Computed values

- La7Te in Cmcm, #63: r2SCAN energy above hull 36 meV/atom, cohesive energy 4.15 eV/atom, density 6.18 g/cm³, formation energy with spin-orbit coupling -0.422 eV/atom
- K2BaGeO4 in I-4: r2SCAN energy above hull 86 meV/atom, cohesive energy 4.50 eV/atom, density 3.68 g/cm³
- AgTaF6 in P-31c, #163: r2SCAN energy above hull 6 meV/atom, cohesive energy 4.97 eV/atom, density 5.12 g/cm³, formation energy with spin-orbit coupling -2.957 eV/atom
- C14H8N2 in P21/c: r2SCAN+rVV10 energy above hull 253 meV/atom, cohesive energy 5.57 eV/atom, density 1.41 g/cm³